First-principles data

Ca2Ir4InGe3 in P-4m2
functional: r2SCAN
elastic modulus c11: 189 GPa
elastic modulus c12: 106 GPa
elastic modulus c13: 120 GPa
elastic modulus c33: 208 GPa
elastic modulus c44: 38.8 GPa
elastic modulus c66: 65.1 GPa

Y3RhPt2ZnIn2 in Amm2
functional: r2SCAN
elastic modulus c44: 31.7 GPa
elastic modulus c55: 54.1 GPa
elastic modulus c66: 40.1 GPa

AuGeAs in C2
functional: r2SCAN
elastic modulus c46: -11.8 GPa

Sc6Ru5Pt in Cmmm
functional: r2SCAN
elastic modulus c11: 236 GPa
elastic modulus c12: 130 GPa
elastic modulus c13: 94.1 GPa
elastic modulus c22: 238 GPa
elastic modulus c23: 94.9 GPa
elastic modulus c33: 272 GPa

Rh5Sb in Cmmm
functional: r2SCAN
elastic modulus c11: 342 GPa
elastic modulus c12: 200 GPa
elastic modulus c13: 191 GPa
elastic modulus c22: 333 GPa
elastic modulus c23: 190 GPa
elastic modulus c33: 346 GPa

Ca2YVO6 in P2_1/c
functional: r2SCAN
elastic modulus c46: 11.8 GPa

SrRuSn4 in I4/mcm
functional: r2SCAN
elastic modulus c11: 123 GPa
elastic modulus c12: 37.1 GPa
elastic modulus c13: 27.0 GPa
elastic modulus c33: 65.7 GPa
elastic modulus c44: 25.7 GPa
elastic modulus c66: 46.4 GPa

CsGeTaS5 in P-1
functional: r²SCAN+rVV10
elastic modulus c11: 89.9 GPa
elastic modulus c12: 5.4 GPa
elastic modulus c13: 16.5 GPa
elastic modulus c22: 27.1 GPa
elastic modulus c23: 18.8 GPa
elastic modulus c33: 55.1 GPa